Within DFT-r2SCAN, Sc₂RhGe [P2₁/m] is found to have a second-order elastic constant C46 of 2.2 GPa.